Compound  Symmetry  Functional  Elastic constant (C11) [GPa]  Elastic constant (C12) [GPa]  Elastic constant (C13) [GPa]  Elastic constant (C33) [GPa]  Elastic constant (C44) [GPa]  Elastic constant (C66) [GPa]
tetragonal LaY2InO  P4/mmm  r²SCAN  133  69.6  40.4  144  36.3  61.2